Computed values

LaMg3Sb3 [R-3, no. 148] / r2SCAN+rVV10 / bulk over shear modulus 1.61 / longitudinal sound speed 4.21 km/s / transverse sound speed 2.45 km/s / mean sound speed 2.72 km/s / Debye temperature 258 K / minimum lattice thermal conductivity 0.52 W/(m K)
Mg8InGa2 [P-1, no. 2] / DFT-r2SCAN (remark: metallic, and in good metals electrons carry most of the heat) / bulk over shear modulus 2.25 / longitudinal sound speed 4.75 km/s / transverse sound speed 2.51 km/s / mean sound speed 2.80 km/s / Debye temperature 302 K / minimum lattice thermal conductivity 0.71 W/(m K)